Computed values

Sr<sub>2</sub>NbN<sub>3</sub> [C2/c, monoclinic], H interstitial
functional: DD-RSH-CAM
(+/-) defect level above the top of the valence band: 2.69 eV
(+/-) defect level below the bottom of the conduction band: 1.19 eV